Simulation summary

Calculations on LaCeN2 in R-3m with r2SCAN yield a unit cell volume (hexagonal axes, Z = 3) of 208.1 Å³.
Calculations on cubic Laves phase ZrV₂ with r²SCAN+D3 yield a unit cell volume (24 atoms) of 398.2 Å³.
With r2SCAN, we obtain for KCu₂Si₂ in I4/mmm a unit cell volume of 174.7 Å³ and a number of atoms in the cell of 10.
With r2SCAN, we obtain for Sr2As in R-3m a unit cell volume (hexagonal axes, Z = 3) of 406.2 Å³.
Calculations on EuInGa₂ in I4₁/amd with PBE+U yield a unit cell volume of 799.7 Å³ and a number of formula units Z of 8.
With PBEsol, we obtain for La₂ScAlO₆ in P4/mcc a unit cell volume of 237.6 Å³ and a number of atoms in the cell of 20.
With MACE-MPA-0 (machine-learned potential), we obtain for Co₃GaAl₂ in P4/mmm a unit cell volume of 70.21 Å³ and a number of atoms in the cell of 6.
With PET-OMAD-S+D3(BJ) (machine-learned potential), we obtain for CBr₄ in I4̄2m a unit cell volume of 268.0 Å³ and a number of atoms in the cell of 10.
Calculations on B2 LiHg with LAK yield a unit cell volume (Z = 1) of 41.31 Å³.
Calculations on LaNiSb in P6₃/mmc with PET-OMat-S (machine-learned potential) yield a unit cell volume of 142.9 Å³ and a number of formula units Z of 2.
Calculations on ScTaO₄ in P4̄m2 with MACE-MPA-0 (machine-learned potential) yield a unit cell volume of 64.59 Å³, a number of atoms in the cell of 6 and a volume per atom of 10.77 Å³.
With PBEsol, we obtain for In₃GaN₂As₂ in P3m1 a unit cell volume of 160.1 Å³ and a number of formula units Z of 1.
With r²SCAN+U, we obtain for Cr2WO5 in C2/c a unit cell volume (Z = 4) of 342.1 Å³.
With PBE+U, we obtain for K₂CoF₄ in Fmmm a unit cell volume of 445.4 Å³ and a number of atoms in the cell of 28.
With RPBE, we obtain for rock-salt YbSe a unit cell volume of 211.4 Å³ and a number of atoms in the cell of 8.
Calculations on MgBeC₄ in Cmmm with r²SCAN+rVV10 yield a unit cell volume of 134.5 Å³, a number of formula units Z of 2 and a volume per atom of 11.20 Å³.
With PET-OMAD-S (machine-learned potential), we obtain for Ga₅Al₃Sb₈ in R3m a unit cell volume (hexagonal axes) of 1380 Å³ and a number of atoms in the cell of 48.
Calculations on Pb₇SnSe₈ in Fm3̄m with LDA yield a unit cell volume (Z = 4) of 1719 Å³.
With PBE+D3(BJ), we obtain for Ge₂S₃Se in P3m1 a unit cell volume of 240.0 Å³ and a number of formula units Z of 2.
Calculations on U₂SbTe in R3̄m with r²SCAN+rVV10 yield a unit cell volume (hexagonal axes, Z = 3) of 367.3 Å³ and a volume per atom of 30.61 Å³.
Calculations on Mo₂NiCuAl₆ in Amm2 with r2SCAN yield a unit cell volume (Z = 2) of 280.4 Å³.
With r2SCAN, we obtain for Cs₄Mg₃F₁₀ in Cmce a unit cell volume of 1216 Å³ and a number of atoms in the cell of 68.
With PBEsol, we obtain for cubic BP a unit cell volume of 92.39 Å³ and a number of atoms in the cell of 8.
Calculations on BaLu2F8 in C2/m with PBE yield a unit cell volume of 308.9 Å³ and a number of formula units Z of 2.